Computed values

Task: estimate the DFT (r2SCAN) result for cubic Co$_{16}$C (Im$\bar{3}$m).
Answer: M$_{tot}$ 28.10 μB per formula unit

Q: What does DFT (r2SCAN) give for hexagonal MoBe$_{4}$C$_{3}$ (P6$_{3}$/mmc)?
A: The M$_{tot}$ is 0.00 μB per formula unit.

Q: What does PBE+U give for rhombohedral LaMn$_{3}$B$_{4}$O$_{12}$ (R32) (remark: another spin order may be lower)?
A: The M$_{tot}$ is 12.0 μB per formula unit.

Q: What does DFT (r2SCAN) give for hexagonal Co$_{5}$Ni (P$\bar{6}$2m)?
A: The M$_{tot}$ is 9.50 μB per formula unit.